DFT results

CsNaNi4As4 (space group P4/mmm)
functional: r²SCAN
unit cell volume: 196.4 Å³
number of formula units Z: 1

Tl2PtI4Br2 (space group C2/m)
functional: r²SCAN+rVV10
unit cell volume (Z = 2): 607.3 Å³
volume per atom: 33.74 Å³

Ba2Al3FeO8 (space group P3)
functional: OFR2
conventional cell volume: 210.6 Å³
number of formula units Z: 1

HgTe (space group F-43m)
functional: HSE06+D3
volume of the unit cell: 268.2 Å³
number of formula units Z: 4

Na2CuAs (space group Cmcm)
functional: r²SCAN
volume of the conventional unit cell (Z = 4): 331.0 Å³
volume per atom: 20.69 Å³

Zr3Te (space group P21/m)
functional: r²SCAN
cell volume V (8 atoms): 187.8 Å³
volume per atom: 23.47 Å³

NaSbF6 (space group Fm-3m)
functional: DFT-LDA
conventional cell volume: 554.2 Å³
number of formula units Z: 4

Ba3B2N4 (space group Pm-3m)
functional: r²SCAN
volume of the conventional unit cell: 522.7 Å³
number of atoms in the cell: 27

Y5HfP6 (space group C2/m)
functional: GGA-PBEsol
cell volume V: 504.9 Å³
number of atoms in the cell: 24

Pd8Zn3 (space group C2/m)
functional: PET-OMAD-S (machine-learned potential)
volume of the conventional unit cell: 311.7 Å³
number of atoms in the cell: 22

C3H3BrN2O3 (space group P21/m)
functional: rVV10
cell volume: 280.8 Å³
number of formula units Z: 2

Mg5Li (space group P-62m)
functional: vdW-DF3-opt1
unit cell volume: 130.5 Å³
number of atoms in the cell: 6

Ti3MoSi2 (space group P-3m1)
functional: PET-OMat-S (machine-learned potential)
unit cell volume (6 atoms): 89.26 Å³

Cs2SiS3 (space group C2/m)
functional: GGA-PBEsol
conventional cell volume: 776.8 Å³
number of formula units Z: 4
volume per atom: 32.37 Å³

CrRh3Pt12 (space group P4/mmm)
functional: r²SCAN
unit-cell volume (Z = 1): 238.6 Å³

NaBaScWO6 (space group F-43m)
functional: MACE-MPA-0 (machine-learned potential)
unit cell volume: 544.9 Å³
number of atoms in the cell: 40
volume per atom: 13.62 Å³